CuB2O4 (copper metaborate) (P2_1/c) by a learned potential, on slabs that it relaxed and DFT didn't → mean surface energy of the equilibrium shape, from slabs that a learned potential relaxed and DFT didn't 0.65 J/m², share of the equilibrium shape on its main form of face, from slabs that a learned potential relaxed and DFT didn't 46 %, flatness of the equilibrium shape, from slabs that a learned potential relaxed and DFT didn't 1.5, elongation of the equilibrium shape, from slabs that a learned potential relaxed and DFT didn't 1.1, sphericity of the equilibrium shape, from slabs that a learned potential relaxed and DFT didn't 0.87